According to r²SCAN+rVV10, amorphous Al93Ba7 oxide (remark: a learned potential made the glass) has a density ρ of 3.358 g cm⁻³, a Young modulus of 142.262 GPa, a ⟨CN_cation⟩ of 4.763, an average nearest-neighbor bond length of 1.933 Å and an energy of formation from the elements of -3.230 eV/atom.
At the r²SCAN level, the La-Pd-Ag-Ga compound La2Pd4AgGa3 (P-4m2) shows a mean La Bader volume of 22.1 Å^3, a mean Pd Bader volume of 21.5 Å^3, a mean Ag Bader volume of 19.7 Å^3 and a mean Ga Bader volume of 16.3 Å^3.
According to r²SCAN, SrCa(CO3)2 (C2/c) has a m_h* (∥ b) of 1.7 m_0, a hole effective mass at 2° from [101] of 1.8 m_0 and a hole effective mass at 16° from [10−1] of 14 m_0.
At the r²SCAN level, Y4GaAsSe2 (P2/m) shows an absolute value of the nuclear quadrupole coupling constant of arsenic of 15.6 MHz and a position of the highest-frequency peak in the arsenic NQR spectrum of 7.91 MHz.
At the r²SCAN level, the Ta-W compound Ta5W3 (P4/mmm) shows an average vibrational frequency of the tantalum atoms of 141 cm^-1 and an average vibrational frequency of the tungsten atoms of 145 cm^-1.
At the r²SCAN+U+rVV10 level, the cesium magnesium manganese bromide Cs2MgMnBr6 (R-3m) shows an E_above_hull of 13 meV per atom and a density ρ of 4.35 g cm⁻³.
According to HSE, Ag2CuAsSe4 (C2) has a calculated band-gap energy of 0.46 eV.
According to r²SCAN, the Ta-Nb-Zn compound TaNb3Zn8 (P3m1) has a free-carrier plasma energy without interband screening of 2.43 eV, a lowest bare plasma energy over all polarisations of 2.29 eV, a lowest plasmon frequency of 16.87 eV, a plasmonic quality factor −ε_1/ε_2 at 633 nm of 0.20, a solar absorptance of an opaque sample of 41 % and a daylight transmission at 10 nm thickness of 25 %.
According to r²SCAN+rVV10, RbInICl (R3m) has a conduction-band effective mass parallel to the ab plane of 0.35 m_0 and an electron mass parallel to the c-axis of 0.48 m_0.
According to rev-vdW-DF2, BiAsSe2Te (R-3m) has an average electron effective mass of 0.10 m_0.
At the HSE level, BaZnF4 (Pnma) shows a clamped-ion dielectric permittivity ε(∞) of 2.33, an index of refraction of 1.53, a birefringence δ of 0.027, a reflectance R (hν < E_g) of 0.043 and an electronic polarizability of 6.49 Å³ per formula unit. When BaZnF4 (Cmc21) is measured, the refractive index is 1.4967 (at 589 nm, least principal value).
According to r²SCAN, the potassium protactinium niobium oxide K2PaNbO6 (P4mm) has an electron DOS mass m_de of 5.1 m_0, an effective DOS N_c (T = 300 K) of 2.9e+20 cm⁻³, an energy separation between the two lowest conduction bands of 0.07 eV, a hole effective mass m_h* of 2.7 m_0, a density of states effective mass of holes of 5.4 m_0 and a hole effective density of states (Nv) at room temperature of 3.2e+20 cm⁻³.